compound	symmetry	functional	states at the Fermi level [per eV per atom]
Ti6Sb2P	P-62m	DFT-r2SCAN	0.90